Calculated properties

[r2SCAN+rVV10] I-42d CuInTe2(103) on I-42d AgGaTe2(103), fit 2: work of separation = 1.17 J/m², min. cross-interface atomic distance = 2.58 Å, interface dipole barrier = -0.36 eV
[r2SCAN+rVV10] R32 Ni3Se2(10-11) on C2/m Al2O3(100) (remark: this method failed a lab check: work of separation): work of separation = 0.39 J/m²
[r2SCAN+rVV10] Fm-3m Al(100) on P63/mmc PtSn(10-10): work of separation = 1.84 J/m², smallest cross-interface atomic separation = 2.45 Å, ΔΦ (Al relative to PtSn) = -0.249 eV
[r2SCAN+rVV10] P63/mmc V2GaC(0001) on Fm-3m Au(111): work of separation = 4.44 J/m², smallest cross-interface atomic separation = 2.75 Å, ΔΦ (V2GaC relative to Au) = -0.393 eV
[r2SCAN+rVV10] R-3m Sb(0001) on Fm-3m Mg2Ge(111) (remark: this method failed a lab check: work of separation): work of separation = 0.703 J/m²
[r2SCAN+rVV10] Fm-3m Pt(110) on C2/m Ga2O3(100) (remark: this method failed a lab check: work of separation): work of separation = 1.09 J/m²
[r2SCAN+rVV10] P-4m2 AlInAs2(100) [zincblende (110)] on Pm-3m BaZrO3(110): work of separation = 1.76 J/m², smallest cross-interface atomic separation = 1.80 Å, potential step due to the interface dipole = 1.95 eV
[r2SCAN+rVV10] 1T'-MoTe2(001)/C15 YPt2(111) stack: work of separation = 1.43 J/m², smallest cross-interface atomic separation = 2.56 Å, ΔΦ (MoTe2 relative to YPt2) = 1.02 eV
[r2SCAN+rVV10] cubic CaSe(100)/cubic Mg3NF3(100) stack: work of separation = 0.995 J/m², smallest cross-interface atomic separation = 2.56 Å, potential step due to the interface dipole = 0.243 eV
[r2SCAN+rVV10] cubic BeS(111)A/hexagonal MoTe2(0001) stack, fit 2: work of separation = 0.395 J/m², smallest cross-interface atomic separation = 2.92 Å, potential step due to the interface dipole = 0.635 eV
[r2SCAN+rVV10] cubic GaP(110)/cubic RuSi(110) stack: work of separation = 1.88 J/m², smallest cross-interface atomic separation = 2.28 Å, potential step due to the interface dipole = -0.767 eV
[r2SCAN+rVV10] cubic TiC(100)/α-Pt2Si(100) stack: work of separation = 2.32 J/m², smallest cross-interface atomic separation = 2.12 Å, ΔΦ (TiC relative to Pt2Si) = -0.83 eV